Calculated properties

Task: estimate the r2SCAN+rVV10 result for Pt(100) (Fm-3m) on an YP(100) (Fm-3m) substrate.
Answer: separation work 3.32 J/m2, shortest interatomic distance across the interface 2.55 angstrom and contact potential difference (CPD) 1.74 eV

Task: estimate the DFT (r2SCAN) result for TlK2Rb3F6 (#12).
Answer: 11 component of the elastic stiffness tensor in Voigt notation 65.7 GPa, 12 component of the elastic stiffness tensor in Voigt notation 16.5 GPa, 13 component of the elastic stiffness tensor in Voigt notation 18.1 GPa, 22 component of the elastic stiffness tensor in Voigt notation 51.2 GPa, 23 component of the elastic stiffness tensor in Voigt notation 31.2 GPa and 33 component of the elastic stiffness tensor in Voigt notation 50.8 GPa

Q: What does r2SCAN+rVV10 give for MgInGaTe4 (I-4)?
A: The isochoric specific heat capacity (298 K) is 0.233 J g⁻¹ K⁻¹.

Q: What does DFT (r2SCAN) give for thorite (ThSiO4) (300 K)?
A: The percentage ratio of third-order to harmonic forces under classical thermal sampling is 13, the 4ph percentage of the scattering rate of heat-carrying modes is 4 and the 100 × κC/(κP + κC) is 2.

Task: estimate the DFT (r2SCAN) result for Nb2P4O15 (#4) (remark: signs depend on the cell's orientation).
Answer: ionic contribution to the electro-optic coefficient r22 0.39 pm/V, ionic contribution to the electro-optic coefficient r63 -0.40 pm/V, ionic contribution to the electro-optic coefficient r43 0.03 pm/V, ionic contribution to the electro-optic coefficient r61 0.15 pm/V, ionic contribution to the electro-optic coefficient r32 -0.02 pm/V and ionic contribution to the electro-optic coefficient r52 -0.06 pm/V

Q: What does r2SCAN+U and HSE06 give for MnTi4(PO4)6 (R-3)?
A: The maximum polar-mode LO frequency ωLO is 1283 cm-1.

Task: estimate the DFT (r2SCAN) result for Co3Dy2Si5 (#15).
Answer: 44 component of the elastic stiffness tensor in Voigt notation 102 GPa, 55 component of the elastic stiffness tensor in Voigt notation 88.6 GPa, 66 component of the elastic stiffness tensor in Voigt notation 115 GPa, 15 component of the elastic stiffness tensor in Voigt notation 7.4 GPa, 25 component of the elastic stiffness tensor in Voigt notation 1.5 GPa and 35 component of the elastic stiffness tensor in Voigt notation 4.1 GPa

Q: What does DFT (r2SCAN) give for Ag3TlZrS4 (P-43m) (+1% biaxial strain in the (001) plane)?
A: The calculated smallest direct gap is 2.730 eV.

Q: What does DFT (LDA) give for BiInSbTe (#2) (remark: doubtful: it includes the strain energy of another functional's geometry)?
A: The E_mix (ref. InSb2Te and InBi2Te, both P-1) is -11.97 meV/atom.

Task: estimate the DFT (PBEsol) result for ZnLuCsF6 (#149).
Answer: lowest zone-centre optic mode frequency (negative when imaginary) 55.14 cm-1

Task: estimate the r2SCAN+rVV10 result for Ta2Sb2S7 (Imm2).
Answer: 11 component of the elastic stiffness tensor in Voigt notation 124 GPa, 12 component of the elastic stiffness tensor in Voigt notation 23.7 GPa, 13 component of the elastic stiffness tensor in Voigt notation 15.7 GPa, 22 component of the elastic stiffness tensor in Voigt notation 94.2 GPa, 23 component of the elastic stiffness tensor in Voigt notation 8.7 GPa and 33 component of the elastic stiffness tensor in Voigt notation 14.7 GPa

Task: estimate the r2SCAN+rVV10 result for InZn4P5 (#29).
Answer: calculated density 4.85 g/cm³, energy relative to the most stable decomposition products 87 meV/atom, crystal binding energy relative to isolated atoms 2.92 eV per atom and density of states at the Fermi energy 0.11 per eV per atom